Computed values

hybrid DFT (HSE06) gives Zr3Ga3Al2 [Pmmm] (+1.5% isotropic strain within the (100) plane) an average DOS within approximately ±0.2 eV of the Fermi level of 0.391 states/eV per atom, a strain-induced change in total energy of 3.473 meV atom⁻¹ and an average of the two in-plane principal stresses (tension taken as positive) of 2.068 GPa.
LAK predicts that NbRu5Al4 [P4/mmm] (at 6 GPa) has an average DOS within approximately ±0.2 eV of the Fermi level of 0.546 states/eV per atom.
DFT (r2SCAN) predicts that Ta3In [Cmmm] has an average DOS within approximately ±0.2 eV of the Fermi level of 0.832 states/eV per atom, a ⟨v_F⟩ of 4.244 10⁵ m/s, an unscreened plasma energy averaged over polarisation directions of 5.200 eV, a direction-averaged ρλ of 9.722 10⁻¹⁶ Ω m² and an E − E(P4/mmm) of 48.20 meV atom⁻¹.
DFT (r2SCAN) gives a (10-10) film of CuIn (about 11 Å thick, with Al for the outermost In) an average DOS within approximately ±0.2 eV of the Fermi level of 0.438 states/eV per atom.